Simulation summary

When monoclinic V2Sn2S5Se3 (Cm, #8) is calculated with r²SCAN+D3(BJ), the unit cell volume (24 atoms) is 525.4 Å³.